Calculated properties

[PBE+U] BaNiF4 in Cmc21: spin moment of Ni = 1.74 μB; vs measured: ordered moment 1.96 μB (orthorhombic, for Ni, 4.2 K)